Simulation summary

Compound; Space group; Method; Result
BiInS2; P21/m, no. 11; r²SCAN+rVV10; volume of the unit cell (Z = 2) 211.1 Å³
TaWMoC2; R3m, no. 160; r2SCAN; volume of the unit cell (hexagonal axes, 15 atoms) 180.1 Å³
La4CrTiRu2O12; P21/c, no. 14; r2SCAN; volume of the unit cell (40 atoms) 492.0 Å³
CaLaGeSn; Amm2, no. 38; r²SCAN+SOC; volume of the unit cell (8 atoms) 229.0 Å³